Simulation summary

Calculations on the 193Ir Mössbauer spectrum of RhIrCuSn in F-43m with DFT-r2SCAN yield an Ir Mössbauer isomer shift with respect to iridium metal of -1.39 mm/s and a Mössbauer quadrupole splitting of iridium of 0.00 mm/s.

Calculations on LaYO$_{2}$ in Pnma, orthorhombic with DFT-PBEsol yield a shear modulus G of 25 GPa and a tensile modulus of 70 GPa.

Calculations on Pd$_{5}$Ag$_{2}$Bi$_{2}$ in C2/m, monoclinic with DFT-r2SCAN yield a silver electric field gradient (V$_{zz}$) of 3.90 ×10²¹ V/m², an asymmetry parameter of the electric field gradient at Ag of 0.92, a bismuth electric field gradient (V$_{zz}$) of -8.98 ×10²¹ V/m², an asymmetry parameter of the electric field gradient at Bi of 0.23, a Bi quadrupolar coupling constant C$_{Q}$ (absolute value) of 91.7 MHz and a highest-frequency Bi NQR line of 15.2 MHz.

Calculations on Hf$_{2}$NiPt in Amm2, orthorhombic with DFT-r2SCAN yield a hyperbolic bandwidth of 0.00 eV and an absorptive part ε$_{2}$ of the interband dielectric function averaged from 800 to 2500 nm of 43.

Calculations on RhTeBr in P3m1, trigonal with r2SCAN+rVV10 yield a unit-cell edge length a of 3.740 Å, a unit cell dimension c of 6.242 Å, a density of 6.816 g/cc and an average nearest-neighbour interatomic distance of 2.604 Å.

With DFT-r2SCAN, we obtain for SrPt$_{2}$Cu$_{3}$ in P6/mmm, hexagonal a bulk modulus K of 123 GPa.

Calculations on ScTe in P6$_{3}$/mmc, hexagonal with DFT-r2SCAN yield an E$_{f}$ of -1.32 eV per atom.

With derived from AMSET without the carriers' screening of phonons (r2SCAN's bands fitted to HSE06's, with spin-orbit coupling), and from the phonons' Boltzmann equation (r2SCAN), we obtain for chalcopyrite ZnSiAs$_{2}$ a dimensionless figure of merit at 600 K, optimized over hole concentration, with the phonon thermal conductivity scaled from 300 K of 0.18.

Calculations on CuPt-ordered In$_{0.5}$Al$_{0.5}$P in R3m, rhombohedral (uniaxial strain ∥ [0001]: -1%) with DFT-r2SCAN yield a unit-cell edge length a of 4.026 Å, a unit cell dimension c of 19.53 Å, a density of 3.702 g/cc, an average nearest-neighbour interatomic distance of 2.404 Å, a shortest bond length from In to its first coordination sphere of 2.503 Å and a longest In bond length in the first coordination shell of 2.546 Å.

With DFT-r2SCAN, we obtain for AuSb2Se in C2/m a V/N of 24.4 Å3/atom.

Calculations on Ba4Ge2Bi5 in P2/m with r2SCAN+rVV10 yield a V/N of 35.5 Å3/atom.

With DFT (LDA), we obtain for Si substituting for Al (site 4 of 6) in Al3AsSb2 in Pm (1 in 12) a theoretical energy separation between the highest filled and lowest empty states of 0.000 eV.